| formula | symmetry | case | theory | result |
|---|---|---|---|---|
| CaZnOSe | P63mc | - | DFT-r2SCAN | field gradient Vzz (Ca) 5.12 ×10²¹ V/m²; field gradient's asymmetry (Ca) 0.00; quadrupole coupling size (Ca) 5.05 MHz; highest NQR line (Ca) 1.08 MHz; field gradient Vzz (Zn) -6.42 ×10²¹ V/m²; field gradient's asymmetry (Zn) 0.00 |
| scandium iridium silicide (ScIrSi) | Pnma | - | DFT-r2SCAN | reflectance (450 nm) 44 %; reflectance (550 nm) 45 %; reflectance (633 nm) 45 %; reflectance (650 nm) 44 % |
| potassium barium rhodium hydride (KBaRhH6) | F-43m | - | DFT-r2SCAN | shear modulus 17 GPa; Young's modulus 44 GPa |
| barium strontium copper fluoride (Ba2SrCu3F14) | C2/c | - | DFT-r2SCAN | electron density of states mass 12 m_e; effective density of conduction states at 300 K 1.1e+21 per cm³; distance to the next conduction band of its spin 0.00 eV; hole density of states mass 18 m_e; effective density of valence states at 300 K 1.9e+21 per cm³; distance to the next valence band of its spin 0.00 eV |
| P63mc CdBr2(0001) [4H polytype]/Pnma SrGd2O4(100) stack, lattice match 2 | - | - | r²SCAN+rVV10 | work of separation 0.250 J/m²; shortest distance across 3.02 Å; interface dipole 0.0993 eV |
| ordered Cd0.5Hg0.5Se | I-42d | - | DFT-r2SCAN | theoretical smallest direct gap 0.158 eV |
| strontium tin oxide (Sr4SnO6) | R-3c | (10-11) facet, outermost layer Sr, subsurface O, from the bulk band edges | DFT-r2SCAN | surface electron affinity 1.0 eV |
| LaPoF | P63/mmc | (10-12) surface | DFT-r2SCAN | surface energy 0.6 J/m² |